La₂Ni₉Si in Cmmm, neutral V_Ni (site 2 of 4), 36-atom cell, from the pure elements by PET-OMat-S (machine-learned potential) → defect formation energy 1.55 eV
InGa₃N₃As in Cm by PET-OMAD-S (machine-learned potential) → lowest optical phonon at the zone centre (negative if imaginary) 73.73 cm⁻¹
LiH2PO4 in Pna21, at 300 K by r²SCAN → isochoric heat capacity 2.14 MJ/(m³ K)
ordered Mg₀.₅Cd₀.₅Te in Pmc2₁, Co_Mg by r2SCAN+rVV10 with HSE06 band edges → unpaired electrons (charge 0) 3, unpaired electrons (charge -1) 2
WNi₆Zn in P4/mmm by r²SCAN → nearest neighbours (Ni–Ni) 2.50 Å, nearest neighbours (W–Ni) 2.50 Å, nearest neighbours (Ni–Zn) 2.52 Å
RbTl₃Pa₂Se₆ in C2/m by r2SCAN+rVV10 → calculated band gap 0.56 eV
Sc₃Ge₂S in Immm by r²SCAN → resistivity at 300 K (a) 22 μΩ cm, resistivity at 300 K (b) 26 μΩ cm, resistivity at 300 K (c) 43 μΩ cm
Sr₂BiGaO₆ in P2₁/c by r²SCAN → bulk modulus 145 GPa
BiCdS₂Br in C2/m, V_S, site 4i at 0.36 0 0.95, in the growth that favours it most by r2SCAN with HSE06 band edges (remark: further charges may be stable) → formation energy with Fermi level at valence band top (charge +2) -1.78 eV, formation energy with Fermi level at valence band top (charge +1) -0.06 eV, formation energy with Fermi level at valence band top (charge 0) 1.48 eV
Hf₃Te in Pm3̄m by r²SCAN → density 12.93 g/cm³, mean distance to the nearest neighbour 3.111 Å, lattice constant a 4.400 Å, mean distance from the Hf site to its 12 nearest neighbours 3.111 Å
Cs2AgBiBr6 in Fm-3m, +0.5% biaxial strain in the (001) plane by r²SCAN → volume 36.7 Å³/atom
HfZrCS in P3̄m1 by r²SCAN → quadrupole coupling size (Zr) 5.00 MHz, highest NQR line (Zr) 1.50 MHz, field gradient Vzz (S) 2.88 ×10²¹ V/m², field gradient's asymmetry (S) 0.00, quadrupole coupling size (S) 4.83 MHz, highest NQR line (S) 2.41 MHz